* Fe4GeSi3 (space group R3): DFT-PBEsol unit cell volume (hexagonal axes) 267.4 Å³, number of atoms in the cell 24
* InAlPBi (space group P3m1): SevenNet-l3i5 (machine-learned potential) unit cell volume 120.6 Å³, number of atoms in the cell 4, volume per atom 30.16 Å³
* cubic double perovskite Ba2ZnWO6: DFT-PBE volume of the conventional unit cell (Z = 4) 550.8 Å³
* Cs3NaRuH6 (space group R-3m): DFT-r2SCAN cell volume (hexagonal axes) 767.6 Å³, number of formula units Z 3, volume per atom 23.26 Å³
* PbS (space group I4/mmm): DFT (LDA) cell volume 101.4 Å³, number of atoms in the cell 4, volume per atom 25.35 Å³
* zinc-blende AlP (space group F-43m): DFT-PBEsol unit-cell volume 163.4 Å³, number of atoms in the cell 8, volume per atom 20.43 Å³
* TaAs2 (space group C2/m): LAK unit-cell volume 223.8 Å³, number of formula units Z 4, volume per atom 18.65 Å³
* CdAc4HgGe2 (space group R-3m): PET-OMat-S (machine-learned potential) unit cell volume (hexagonal axes) 756.0 Å³, number of formula units Z 3, volume per atom 31.50 Å³
* Ti2FeCo (space group Fm-3m): DFT-r2SCAN unit cell volume (16 atoms) 211.8 Å³
* CdSiN2 (space group R3m): DFT (LDA) conventional cell volume (hexagonal axes) 140.9 Å³, number of formula units Z 3, volume per atom 11.74 Å³
* ScBiO3 (space group C2/m): SevenNet-0+D3(BJ) (machine-learned potential) unit cell volume (20 atoms) 284.0 Å³
* RbSnBr3 (space group Pnma): DFT-HSE06 unit cell volume (20 atoms) 756.4 Å³
* Pt9AuSn2 (space group P4/mmm): HSEsol volume of the conventional unit cell (12 atoms) 187.5 Å³, volume per atom 15.62 Å³
* NbMoS4 (space group Pm): HSE06+D3(BJ) unit cell volume 102.7 Å³, number of atoms in the cell 6
* Ag4MnO3S (space group Pm): r2SCAN+rVV10 volume of the unit cell (Z = 2) 257.8 Å³, volume per atom 14.32 Å³
* Ni2B (space group I4/mcm): r2SCAN+rVV10 conventional cell volume 101.6 Å³, number of atoms in the cell 12
* FeNiZn2 (space group P4/mmm): SevenNet-0 (machine-learned potential) (remark: doubtful: it relaxed to a cell whose proportions differ from the given one's by over 8%) cell volume 49.90 Å³, number of formula units Z 1
* In5PAs4 (space group Imm2): optB88-vdW cell volume (20 atoms) 587.1 Å³, volume per atom 29.36 Å³
* YPd5Al2 (space group I4/mmm): DFT-r2SCAN unit-cell volume (Z = 2) 251.7 Å³
* Cs3MnCu2F9 (space group P4/mmm): PBE+U conventional cell volume 239.1 Å³, number of atoms in the cell 15, volume per atom 15.94 Å³
* CdZn3Se2Te2 (space group R3m): Stillinger-Weber (force field) volume of the conventional unit cell (hexagonal axes) 640.3 Å³, number of formula units Z 3
* CuPt-ordered GaAlAs2 (space group R3m): GFN1-xTB (tight binding) unit cell volume (hexagonal axes) 273.9 Å³, number of atoms in the cell 12
* Ba2As (space group Pnma): r2SCAN+rVV10 unit cell volume 435.5 Å³, number of formula units Z 4, volume per atom 36.29 Å³
* La2CoMnO6 (space group P21/c): PBE+U unit cell volume 243.0 Å³, number of formula units Z 2
* TaC (space group P63mc): DFT-r2SCAN unit cell volume (Z = 6) 167.0 Å³
* Ca8RhAu2 (space group C2/m): DFT-r2SCAN conventional cell volume 647.2 Å³, number of formula units Z 2
* MnPtO4 (space group I41md): DFT-r2SCAN volume of the conventional unit cell (24 atoms) 240.8 Å³
* KLiS (space group P4/nmm): DFT (LDA) unit cell volume (Z = 2) 119.9 Å³
* CsRb2Cr3Se6 (space group Cm): DFT-r2SCAN cell volume V 610.3 Å³, number of formula units Z 2, volume per atom 25.43 Å³
* Cd3Mg3SSe5 (space group P3m1): PBE+D3 volume of the conventional unit cell 320.1 Å³, number of atoms in the cell 12
* PdTe2 (space group P-3m1): DFT (LDA) unit cell volume 70.46 Å³, number of atoms in the cell 3, volume per atom 23.49 Å³
* Na2BeZnP2 (space group Ibam): vdW-DF3-opt2 volume of the conventional unit cell 408.0 Å³, number of atoms in the cell 24